Task: estimate the DFT-r2SCAN result for CaPt2Si2 (P4/nmm).
Answer: unit-cell volume (Z = 2) 173.7 Å³ and volume per atom 17.37 Å³

Q: What does DFT-r2SCAN give for Zr₂C (dizirconium carbide) (P3̄m1, trigonal)?
A: The unit cell volume (3 atoms) is 52.23 Å³.

Task: estimate the DFT-r2SCAN result for F₆PtTi (R3̄, rhombohedral).
Answer: unit cell volume (hexagonal axes, 24 atoms) 328.1 Å³

Task: estimate the r2SCAN+U result for BaNi₄O₈ (R3̄m, rhombohedral).
Answer: volume of the unit cell (hexagonal axes, Z = 3) 532.4 Å³

Task: estimate the DFT-PBEsol result for RbAg2Cl3 (Immm).
Answer: unit-cell volume 309.5 Å³ and number of formula units Z 2

Task: estimate the DFT-r2SCAN result for BaGa₂La₂O₈Pb (P1̄, triclinic).
Answer: unit-cell volume (28 atoms) 429.0 Å³

Task: estimate the PBEsol0 result for AgF₃Na₂ (P3̄m1, trigonal).
Answer: volume of the conventional unit cell 76.93 Å³ and number of atoms in the cell 6

Task: estimate the DFT-r2SCAN result for AsAuBaPtSb (P4/nmm, tetragonal).
Answer: unit cell volume 237.0 Å³ and number of atoms in the cell 10

Q: What does DFT (LDA) give for Rb2Sn2O3 (R-3m)?
A: The unit cell volume (hexagonal axes, 21 atoms) is 450.8 Å³.

Task: estimate the DFT-PBEsol result for ordered HgS₀.₄Se₀.₂Te₀.₄ (C2/m, monoclinic).
Answer: volume of the unit cell (20 atoms) 474.7 Å³

Task: estimate the rev-vdW-DF2 result for HfMoSTe₃ (P3m1, trigonal).
Answer: unit cell volume 153.2 Å³ and number of atoms in the cell 6

Task: estimate the r2SCAN+rVV10 result for Ba2La6Te7 (Fm-3m).
Answer: unit cell volume (Z = 4) 2257 Å³ and volume per atom 37.61 Å³

Task: estimate the DFT-r2SCAN result for Li₂NbTi (P4/mmm, tetragonal).
Answer: volume of the unit cell (4 atoms) 61.55 Å³ and volume per atom 15.39 Å³

Q: What does optB88-vdW give for NaCl-type tungsten mononitride?
A: The unit cell volume (8 atoms) is 82.95 Å³ and the volume per atom is 10.37 Å³.

Task: estimate the r2SCAN+rVV10 result for PtAu2Zn (P4mm).
Answer: cell volume V (4 atoms) 63.11 Å³ and volume per atom 15.78 Å³

Task: estimate the DFT-r2SCAN result for orthorhombic yttrium molybdate (Pbcn, orthorhombic).
Answer: volume of the unit cell 1418 Å³, number of atoms in the cell 68 and volume per atom 20.86 Å³